DFT results

PET-OMat-S (machine-learned potential) predicts that Al3InSc2As6 (space group Pm, #6) has a unit cell volume of 243.9 Å³, a number of formula units Z of 1 and a volume per atom of 20.33 Å³. MACE-MPA-0+D3(BJ) (machine-learned potential) predicts that C16H12O2S9 (space group P-1) has a volume of the unit cell of 1031 Å³ and a number of formula units Z of 2. PBEsol gives Pb4PSbBr2 (space group P2/m, #10) a unit cell volume (8 atoms) of 244.2 Å³. MACE-MPA-0 (machine-learned potential) gives PtCo (space group Pm-3m, #221) a cell volume of 27.42 Å³ and a number of atoms in the cell of 2.